DFT results

sulvanite-type copper tantalum telluride, Ta interstitial, under the most favorable growth conditions for the defect | r²SCAN+rVV10 with HSE06 band edges | E_form at the VBM (q = +3): 1.22 eV | E_form at the VBM (q = +2): 1.27 eV | E_form at the VBM (q = +1): 1.76 eV | E_form at the VBM (q = 0): 2.90 eV | E_form at the VBM (q = -1): 4.37 eV
CsSrSbSe4 (P21/m) | r²SCAN+rVV10 | calculated direct band gap with SOC: 1.64 eV
In3AsSe3 (Cm) | r²SCAN+rVV10 | hull distance: 18 meV/atom | atomization energy per atom: 3.30 eV atom⁻¹ | crystal density: 5.33 g/cm³
Sc2MgHf (P4/mmm) | r²SCAN+rVV10 | elongation ratio of the Wulff shape: 1 | flatness of the Wulff construction: 1.2 | area fraction of the dominant facet family in the Wulff shape: 24.7 % | surface energy weighted by Wulff facet area fractions: 1.44 J/m² | ΔEf (5 nm particle): 0.252 eV atom⁻¹ | degree of sphericity of the equilibrium crystal habit: 0.94
VWAl (Cmcm) | DFT-r2SCAN | first-neighbor distance r(V–Al): 2.64 Å | first-neighbor distance r(V–W): 2.65 Å
hexagonal LaCu2(10-10)/cubic BaSnO3(110) interface, coincidence cell 2 | r²SCAN+rVV10 (remark: this method failed a lab check: work of separation) | work of separation W_sep: 3.06 J/m²
Pt2Cu3 (R-3m) | MEAM (force field) | G_VRH: 52.87 GPa | aggregate Young's modulus Y (VRH): 145.0 GPa | elastic stiffness constant C11: 314.2 GPa | elastic stiffness constant C12: 170.2 GPa | elastic stiffness constant C13: 137.5 GPa | elastic stiffness constant C33: 214.4 GPa
Cs2Hg2Se3 (C2/m) | DFT-PBEsol | calculated band-gap energy: 0.27 eV
Sr2(Cl2)(SeO4)2 (C2/m) | DFT-r2SCAN | EFG tensor eigenvalue Vzz for Cl: 56.4 ×10²¹ V/m² | ηQ(Cl): 0.02 | Cl NQCC (absolute value): 111 MHz | highest NQR transition frequency for Cl: 55.7 MHz
(105) YHf2N2 surface (Immm) | DFT-r2SCAN | work function Φ: 2.91 eV
(010) Ca3Zn3Al surface (Cmcm), outermost layer 2 Ca, subsurface Zn | DFT-r2SCAN | isotropic surface stress f (tensile positive): 0.6 N/m
TlNpBr6 (R-3) | r²SCAN+rVV10 | calculated direct gap Eg^dir: 0.71 eV
La2ZrS5 (Pnma), holes | HSE06 + spin-orbit coupling | S (300 K, doping 1e+18 cm⁻³): 422 uV/K | S (300 K, doping 1e+19 cm⁻³): 232 uV/K | S (300 K, doping 1e+20 cm⁻³): 89 uV/K | S (300 K, doping 1e+21 cm⁻³): 44 uV/K
K3Cr2VTe6 (C2/m) | r²SCAN+rVV10 | Cr-3d N(EF) per eV per Cr atom: 0.069 | V-3d N(EF) per eV per V atom: 1.46 | Te-5s N(EF) per eV per Te atom: 0.003 | Te-5p N(EF) per eV per Te atom: 0.15
Pt2Ag3Zn4 (C2/m) | DFT-r2SCAN | optical absorption per unit volume of a small spherical particle in water between 400 and 700 nm: 30 μm²/μm³ | optical absorption per unit volume of a small spherical particle in water between 700 and 1350 nm: 2.6 μm²/μm³
(100) ErTaIr6 surface (P4/mmm) | DFT-r2SCAN | surface energy γ: 2.54 J/m²
Ra2PbO4 (I4/mmm) | DFT-r2SCAN (remark: without LO-TO splitting) | highest-frequency Γ mode without LO–TO splitting: 515 1/cm
SrAg9Bi2 (R-3m) | DFT-r2SCAN | Sr-4d N(EF) per eV per Sr atom: 0.50 | Ag-4d N(EF) per eV per Ag atom: 0.054 | Bi-6s N(EF) per eV per Bi atom: 0.041 | Bi-6p N(EF) per eV per Bi atom: 0.86
Cu3Au2 (C2/m) | DFT-r2SCAN | elastic stiffness C44: 51.0 GPa | elastic stiffness C55: 35.3 GPa | elastic stiffness C66: 60.5 GPa | elastic stiffness C15: 15.9 GPa | elastic stiffness C25: -3.3 GPa | elastic stiffness C35: -7.6 GPa
SrSO4 (Pnma) | r²SCAN shifted to the HSE06 gap | n(0): 1.61 | ion-clamped dielectric constant: 2.59 | refractive index n (λ = 589 nm): 1.62 | Δn(λ → ∞): 0.016 | birefringence at 589 nm: 0.017 | constringence: 82; vs measured: refractive index 1.622 (celestine), size of the birefringence 0.009 (celestine, at 589 nm, gamma minus alpha)
Pd4Pt5Sn4 (I4/m) | DFT-r2SCAN | imaginary part of the dielectric constant due to interband transitions at 0.5 eV: 60 | imaginary part of the dielectric constant due to interband transitions at 0.75 eV: 44 | imaginary part of the dielectric constant due to interband transitions at 1 eV: 38 | imaginary part of the dielectric constant due to interband transitions at 1.25 eV: 33 | imaginary part of the dielectric constant due to interband transitions at 1.5 eV: 29 | imaginary part of the dielectric constant due to interband transitions at 2 eV: 18
NaTl3Th2Te6 (C2/m) | r²SCAN+rVV10 | mean Na Bader volume: 10.4 Å3 | mean Tl Bader volume: 32.6 Å3 | mean Th Bader volume: 24.2 Å3 | mean Te Bader volume: 46.0 Å3
Ca3Al2Sn4 (C2/m) | DFT-r2SCAN | lightness in the CIE L*a*b* color space: 78 | color coordinate a*: 0.00 | CIELAB b* (+ yellow, − blue): -3 | C*ab: 3
Y6Cr2InN3 (C2/m) | DFT-PBEsol (remark: not the ground state) | crystal density: 5.578 g/cm³ | mean nearest-neighbour distance: 2.594 Å | unit-cell parameter a: 5.930 Å | b lattice parameter: 10.26 Å | c lattice constant: 8.018 Å | cell angle beta (conventional cell): 104.2 degrees